orthorhombic TaRuP (space group Pnma) by r2SCAN → energy above hull 0.0 meV/atom, cohesive energy 6.72 eV/atom, states at Fermi level 0.20 per eV per atom, unenhanced Sommerfeld coefficient 1.41 mJ/(mol K²), density 12.42 g/cm³, formation energy with spin-orbit coupling -0.842 eV/atom
Ir2RhAl8, (001) slab, ≈11-Å-thick layer with the outermost Al substituted by Pt, indices in the ordered crystal's lattice basis by PBEsol+DMFT → electronic heat capacity coefficient γ 16.31 mJ/(mol K²)
tetragonal Ba2LaTeO6 (space group I4/m) by r2SCAN → energy above hull 139 meV/atom, cohesive energy 5.30 eV/atom, states at Fermi level 0.26 per eV per atom, unenhanced Sommerfeld coefficient 6.2 mJ/(mol K²), density 6.33 g/cm³, formation energy with spin-orbit coupling -2.565 eV/atom
1T-vanadium diselenide (VSe2), uniaxially strained by +2% along [0001] by PBEsol+DMFT → electronic heat capacity coefficient γ 11.784 mJ/(mol K²)
rhombohedral SrCaY4S8 (space group R3m) by r2SCAN+rVV10 → isochoric heat capacity (50 K) 85 J/(mol K), isochoric heat capacity (100 K) 197 J/(mol K), isochoric heat capacity (200 K) 294 J/(mol K), isochoric heat capacity (298 K) 322 J/(mol K), isochoric heat capacity (600 K) 342 J/(mol K), isochoric heat capacity (1000 K) 347 J/(mol K)
amorphous Si66B34 at 2.258 g/cm³ by r2SCAN+rVV10 (remark: a learned potential made the glass) → vibrational entropy at 300 K 2.03 k_B per atom, zero-point energy 74.6 meV/atom
orthorhombic NbWSi (space group Fmmm) by PBEsol+DMFT → electronic heat capacity coefficient γ 6.216 mJ/(mol K²)
CaBe2Ge2-type LaPt2Ge2 by r2SCAN → energy above hull 12 meV/atom, cohesive energy 5.64 eV/atom, states at Fermi level 0.53 per eV per atom, unenhanced Sommerfeld coefficient 6.25 mJ/(mol K²), density 11.5 g/cm³, formation energy with spin-orbit coupling -1.016 eV/atom
orthorhombic LaInGaSn (space group Pmmm) by r2SCAN → energy above hull 70 meV/atom, cohesive energy 3.66 eV/atom, states at Fermi level 0.45 per eV per atom, unenhanced Sommerfeld coefficient 4.24 mJ/(mol K²), density 7.17 g/cm³, formation energy with spin-orbit coupling -0.558 eV/atom
AsTe2 (space group P-3m1) by r2SCAN+rVV10 → energy above hull 86 meV/atom, cohesive energy 2.61 eV/atom, states at Fermi level 0.58 per eV per atom, unenhanced Sommerfeld coefficient 4.08 mJ/(mol K²), density 6.63 g/cm³, formation energy with spin-orbit coupling 0.077 eV/atom
CaCuFeGe2 (space group I-4m2), -2.4% biaxial strain in the (001) plane by PBEsol+DMFT (remark: not the ground state) → electronic heat capacity coefficient γ 25.025 mJ/(mol K²)
rhombohedral Ti3Te2Se (space group R32), fixed Zr3Te2Se cell by PBEsol+DMFT → electronic heat capacity coefficient γ 4.290 mJ/(mol K²)
hexagonal ZrMnGe (space group P-62m) by r2SCAN, quasi-harmonic to first order, at constant pressure, with the electrons' part, if any → heat capacity at constant pressure at 300 K by r2SCAN 71.7 J/(mol K)
trigonal Zr2TiNbN4 (space group P3m1) by PBEsol+DMFT → electronic heat capacity coefficient γ 9.048 mJ/(mol K²)
orthorhombic Ta3NiC (space group Cmcm) by r2SCAN → energy above hull 58 meV/atom, cohesive energy 7.71 eV/atom, states at Fermi level 0.71 per eV per atom, unenhanced Sommerfeld coefficient 8.40 mJ/(mol K²), density 14.6 g/cm³, formation energy with spin-orbit coupling -0.485 eV/atom
monoclinic LaY2ScS4 (space group P2/m) by r2SCAN → energy above hull 61 meV/atom, cohesive energy 5.72 eV/atom, states at Fermi level 0.52 per eV per atom, unenhanced Sommerfeld coefficient 9.84 mJ/(mol K²), density 4.74 g/cm³
tetragonal SrScPt2Ga (space group I-4m2) by r2SCAN → energy above hull 38 meV/atom, cohesive energy 5.05 eV/atom, states at Fermi level 0.56 per eV per atom, unenhanced Sommerfeld coefficient 6.65 mJ/(mol K²), density 9.26 g/cm³, formation energy with spin-orbit coupling -1.028 eV/atom
ReB2-type manganese diboride (MnB2) (space group P63/mmc), double counting: fixed, bands: r2scan, kelvin: 600 by r2SCAN+DMFT at 600 K with a fixed double counting → magnetic ions' share of the states at the poorer edge of the gap by DMFT, taken as 0 if there is no gap or a wide band sets it 0.00 %, electronic heat capacity coefficient by DMFT 2.7 mJ/(mol K²) [observed: MnB2 (P6/mmm): Sommerfeld coefficient 4.44 mJ/(mol K²)]
(10-11)-oriented rhombohedral Co2PdNi2 surface (space group R-3m), thickness t = 4.4 Å by PBEsol+DMFT → electronic heat capacity coefficient γ 104.25 mJ/(mol K²)
LaYTe3 (space group Cmcm) by r2SCAN, harmonic, at constant volume → harmonic heat capacity at 298 K by r2SCAN 122.0 J/(mol K)
a-(Al0.89La0.11)2O3 by r2SCAN+rVV10 (remark: a learned potential made the glass) → vibrational entropy at 300 K 1.73 k_B per atom, zero-point energy 86.9 meV/atom
HfNb2Ga (space group Cmcm) by r2SCAN → energy above hull 41 meV/atom, cohesive energy 5.83 eV/atom, states at Fermi level 0.80 per eV per atom, unenhanced Sommerfeld coefficient 7.56 mJ/(mol K²), density 9.82 g/cm³, formation energy with spin-orbit coupling -0.316 eV/atom
Zr2Zn2In (space group Cmmm) by r2SCAN → energy above hull 0.0 meV/atom, cohesive energy 3.76 eV/atom, states at Fermi level 0.45 per eV per atom, unenhanced Sommerfeld coefficient 5.25 mJ/(mol K²), density 7.53 g/cm³
Ca3BCNCl2 (space group Pnma) by r2SCAN → isochoric heat capacity (50 K) 30.4 J/(mol K), isochoric heat capacity (100 K) 86.4 J/(mol K), isochoric heat capacity (200 K) 140.0 J/(mol K), isochoric heat capacity (298 K) 160.8 J/(mol K), isochoric heat capacity (600 K) 184.0 J/(mol K), isochoric heat capacity (1000 K) 192.8 J/(mol K)
monoclinic Sr4PI5 (space group C2/m), temperature: 300 by self-consistent phonons (a learned potential corrected by r2SCAN, on DFT's structure as the potential relaxed it when warm) → lowest static frequency in the superlattice at 300 K by SCPH in a potential corrected to r2SCAN 10 cm⁻¹, static frequency of the softest mode that doubles the cell at 300 K by SCPH in a potential corrected to r2SCAN 17 cm⁻¹, static frequency of the lowest optical mode at Γ at 300 K by SCPH in a potential corrected to r2SCAN 30 cm⁻¹, anharmonicity σ, with zero-point motion, at 300 K by SCPH in a potential corrected to r2SCAN 0.25, vibrational free energy at 300 K by SCPH in a potential corrected to r2SCAN -71.3 meV per atom, vibrational entropy at 300 K by SCPH in a potential corrected to r2SCAN 484 J/(mol K)
hexagonal MgNi2Ge (space group P63/mmc) by r2SCAN → energy above hull 57 meV/atom, cohesive energy 4.02 eV/atom, states at Fermi level 0.56 per eV per atom, unenhanced Sommerfeld coefficient 5.32 mJ/(mol K²), density 6.48 g/cm³
beta-dimolybdenum nitride (Mo2N), uniaxially strained by +1.6% along [110] by PBEsol+DMFT → electronic heat capacity coefficient γ 6.015 mJ/(mol K²)
orthorhombic BaAl4O7 (space group Pmn21) by r2SCAN → isochoric heat capacity (50 K) 36 J/(mol K), isochoric heat capacity (100 K) 82 J/(mol K), isochoric heat capacity (200 K) 152 J/(mol K), isochoric heat capacity (298 K) 200 J/(mol K), isochoric heat capacity (600 K) 264 J/(mol K), isochoric heat capacity (1000 K) 286 J/(mol K)
orthorhombic molybdenum monoboride (MoB) (space group Pnma) by PBEsol+DMFT → electronic heat capacity coefficient γ 3.206 mJ/(mol K²) [observed: MoB (phase not stated): Sommerfeld coefficient 2.32 mJ/(mol K²)]
cubic CrCo3 (space group Pm-3m) by PBEsol+DMFT → electronic heat capacity coefficient γ 19.768 mJ/(mol K²)
Y3Au2Si3 (space group Cmcm) by r2SCAN → energy above hull 52 meV/atom, cohesive energy 5.01 eV/atom, states at Fermi level 0.38 per eV per atom, unenhanced Sommerfeld coefficient 7.12 mJ/(mol K²), density 7.66 g/cm³, formation energy with spin-orbit coupling -0.881 eV/atom
PrNiO2 (space group P4/mmm) by PBEsol+DMFT → electronic heat capacity coefficient γ 22.124 mJ/(mol K²)